First-principles data

r2SCAN run on YZrSi [P4/nmm] finished: volume of the unit cell (Z = 2) = 137.2 Å³
r2SCAN run on Sr₃GaAlSi₂ [Imm2] finished: cell volume V (Z = 2) = 383.9 Å³
LDA run on NbTaCo6 [P4/mmm] finished: unit cell volume (8 atoms) = 90.05 Å³
HSEsol run on Mg₂₄CdZn₇Te₃₂ [P4̄3m] finished: conventional cell volume (64 atoms) = 2051 Å³